- Ca₂MgO₃ (P3̄m1), Ga_{Mg}, 1/4 substitution: MACE-MPA-0 (machine-learned potential) substitution energy 3.24 eV
- Sc₄Rh₂PtGa (R3̄m), Zn_{Ga}, 1/4 substitution: PET-MAD-S 1.6 (machine-learned potential) substitution energy 0.40 eV
- orthorhombic perovskite BaTiO₃, Ag_{Ti}, 1/8 substitution: r2SCAN+D3(BJ)-ATM (remark: doubtful: it includes the strain energy of another functional's geometry) substitution energy 11.42 eV
- ScPt₂Ga₇ (Fmmm), Sn_{Ga} (12-fold site), 1/21 substitution: MS-PBEl (remark: doubtful: it includes the strain energy of another functional's geometry) substitution energy 0.39 eV
- SrHg₂In₂ (I4/mmm), Cd_{In}, 1/10 substitution: r²SCAN substitution energy 0.09 eV
- A15 Ta₃Au (Pm3̄n), Ir_{Au}, 1/8 substitution: BEEF-vdW substitution energy -1.96 eV
- CuBC4N4 (P-43m), Re substituting for Cu, 1 in 4: r2SCAN+rVV10 substitution energy 4.05 eV
- Zr₆NO (R3̄), Se_{N}, 1/4 substitution: mBEEF (remark: doubtful: it includes the strain energy of another functional's geometry) substitution energy 2.54 eV